r2SCAN meta-GGA run on orthorhombic PbZn₁₁Ti₂₄O₆₀ (Imm2) finished: net magnetic moment = 0.00 μB per formula unit
r2SCAN meta-GGA run on trigonal Ce₂AgAuSi₂ (P3m1) (remark: another spin order may be lower) finished: total magnetic moment = 2.09 μB/formula unit
r2SCAN meta-GGA run on trigonal Ti₆Sn₂C₅ (P3̄m1) finished: magnetic moment = 0.00 μB per formula unit
r²SCAN+rVV10 run on trigonal PbMgTeO₆ (P3̄1c) finished: net magnetic moment = 0.00 μB per formula unit
r²SCAN+rVV10 run on orthorhombic LuSn₂ (Cmcm) finished: magnetic moment per formula unit = 0.00 μB
HSEsol run on hexagonal KAgTe (P6̄m2) finished: total magnetic moment per formula unit = 0.00 μB
r2SCAN meta-GGA run on orthorhombic NaTlAl₂(CN₂)₄ (P2₁2₁2) finished: magnetic moment = 0.00 μB per formula unit
v2-sregTM run on cubic NbCoNiAl (F4̄3m) (remark: other calculations of this phase find no net moment) finished: total magnetic moment per formula unit = 1.41 μB
r²SCAN+U run on Mg2VWO6 (P1) finished: magnetic moment = 0.00 μB/formula unit
r²SCAN+U+rVV10 run on tetragonal Fr₂NiI₅ (I4mm) finished: net moment = 1.00 μB per formula unit
SCAN run on orthorhombic Nb₂Mn₄Si₅ (Ibam) finished: net moment = 0.00 μB per formula unit
HSE06+D3 run on hexagonal SrTe₂ (P6₃/mmc) finished: magnetic moment per formula unit = 0.00 μB